[an optimally tuned hybrid (PBE-based, with a spin-orbit correction)] Pd2I3Br (P21): calculated E_g,dir − E_g,fund (OT hybrid functional) = 0.23 eV